r2SCAN with HSE06's shift predicts that amorphous Ge20As7Te44Se29 (remark: a learned potential made the glass; this method failed a lab check: Tauc gap, between like materials) has a calculated band gap energy by the Tauc method of 1.005 eV. r2SCAN with HSE06's shift predicts that amorphous Sb34Te34Se32 (remark: a learned potential made the glass; this method failed a lab check: Tauc gap, between like materials) has a calculated band gap energy by the Tauc method of 0.816 eV.